rubidium sodium cerium fluoride Rb2NaCeF6 [Fm-3m]
functional: r2SCAN+U
density: 4.02 g/cm³
energy above competing phases: 42 meV/atom

Ca3Lu2Hf3O12 [P1]
functional: r2SCAN
density: 7.78 g/cm³